At the HSE level, a defect pair of a substitutional cadmium impurity at the gallium site and a substitutional arsenic impurity at the nitrogen site in wurtzite GaN (P63mc, No. 186) (remark: As_N–Cd_Ga can rearrange into a lower defect; shallow levels aren't counted) shows a lowest stable charge state of -1 e.

At the r²SCAN level, Co2AuSi4 (R-3m, No. 166) shows a lightness (L*) of 73, a colour parameter a* of 9, a CIE 1976 b* coordinate of 7 and a C* (CIELAB color) of 12.